Formula; Space group; Theory; Surface energy γ [J/m^2]
(0 1 0) Au2GeO3 surface; Cmc21, #36; r²SCAN; 0.57